Calculated properties

## intermetallic RuRhPt$_2$ (P4/mmm, no. 123)
PET-OMAD-S (machine-learned potential) results
shear modulus (VRH average): 146.9 GPa
polycrystalline Young's modulus (Hill): 377.3 GPa
single-crystal elastic constant C11: 452.4 GPa
single-crystal elastic constant C12: 200.0 GPa
single-crystal elastic constant C13: 219.5 GPa
single-crystal elastic constant C33: 436.0 GPa

## Mg$_2$PdO$_4$ (magnesium palladium oxide) (Cmmm, no. 65)
MACE-MPA-0 (machine-learned potential) results
shear modulus (VRH average): 54.85 GPa
polycrystalline Young's modulus (Hill): 139.8 GPa
ν$_H$: 0.274
aggregate compressional wave velocity V$_P$: 6.219 km/s
v$_t$ (polycrystal): 3.469 km/s
θ$_D$ from elastic constants: 510.9 K

## intermetallic RhNi$_4$Cu$_4$ (I4/mmm, no. 139)
PET-OMat-S (machine-learned potential) results
shear modulus (VRH average): 69.37 GPa
polycrystalline Young's modulus (Hill): 183.8 GPa
single-crystal elastic constant C11: 296.4 GPa
single-crystal elastic constant C12: 81.24 GPa
single-crystal elastic constant C13: 148.8 GPa
single-crystal elastic constant C33: 223.9 GPa

## intermetallic WTaMoNi$_5$ (Cm, no. 8)
PET-OMat-S (machine-learned potential) results
shear modulus (VRH average): 36.30 GPa
polycrystalline Young's modulus (Hill): 103.3 GPa
ν$_H$: 0.423
aggregate compressional wave velocity V$_P$: 4.742 km/s
v$_t$ (polycrystal): 1.728 km/s
θ$_D$ from elastic constants: 249.2 K